Crystal  Space group  Theory  K0 [GPa]
Nb2V4Mo3  C2/m  r2SCAN meta-GGA  196